Calculated properties

| Compound | Symmetry | System | Method | Remark | Result |
|---|---|---|---|---|---|
| bismuth indate | #33 | O-site Cl (Cl<sub>O</sub>), position 4a, x/a = 0.17, y/b = 0.16, z/c = 0.23 | r²SCAN with HSE06 band edges | - | transition level above valence band (+1/0) 3.23 eV; transition level below conduction band (+1/0) 0.94 eV |
| zircon-type hafnium orthosilicate | - | defect pair of a Si monovacancy and an O monovacancy (V<sub>Si</sub>–V<sub>O</sub>) | r²SCAN | v_O–v_Si(+2) can rearrange into a lower defect; the host may rearrange around v_O–v_Si(+2); the host may rearrange around v_O–v_Si(+1); v_O–v_Si can rearrange into a lower defect | transition level above valence band (+2/+1) 0.59 eV |